DFT results

With PBE, we obtain for Sr2SiO4 (space group C2/m) a unit cell volume of 405.2 Å³ and a number of formula units Z of 4.
With r²SCAN, we obtain for tetragonal Cd1 Ti1 (space group P4/nmm) a volume of the unit cell of 75.24 Å³ and a number of formula units Z of 2.
With revPBE, we obtain for orthorhombic K1 O6 Te2 Y1 (space group Pnma) a unit-cell volume of 801.2 Å³, a number of atoms in the cell of 40 and a volume per atom of 20.03 Å³.
Calculations on monoclinic Mo2 Re1 S8 Sn1 (space group Pm) with r²SCAN+D3(BJ) yield a cell volume (Z = 2) of 457.6 Å³.